Simulation summary

a (10$\bar{1}$)-oriented Ti$_{4}$CN$_{3}$ surface [P2/c, #13] (terminated by Ti$_{4}$CN$_{3}$ over Ti$_{4}$CN$_{3}$) was studied in r2SCAN, where its outer atoms move out from slab middle (N) equals 0.01 Å and its outer atoms move out from slab middle (C) equals 0.08 Å.